Calculated properties

Q: What does HSE06 + SOC give for valence-band holes in Cs3BAs2 (C2/c, no. 15)?
A: The maximum PF/τ at 300 K is 8.0 ×10¹⁰ W/(m K² s), the maximum PF/τ at 600 K is 8.6 ×10¹⁰ W/(m K² s) and the maximum PF/τ at 900 K is 9.5 ×10¹⁰ W/(m K² s).